Simulation summary

Crystal; Space group; Method; Electronic heat capacity coefficient γ [mJ/(mol K²)]
Ta2Hf2Ru; I4/mmm, tetragonal; PBEsol+DMFT; 12.900